DFT results

tetragonal Mg5Au4In [P4/mmm] by r2SCAN -> K_0 74 GPa
orthorhombic Fe3Pd3Pt2 [Cmmm] by r2SCAN -> K_0 199 GPa